First-principles data

| formula | space group | case | functional | hydrogen adsorption energy in the random phase approximation [eV] |
|---|---|---|---|---|
| (110) Al2RhNi surface | #225 | sites: 1 | RPA, on RPBE's structures | -0.32 |